Calculated properties

crystal, symmetry, functional, N(E_F) with SOC [per eV per atom]
AuSn, No. 70, r2SCAN meta-GGA, 0.47
Y2PtAuAl4, No. 38, r2SCAN meta-GGA, 0.23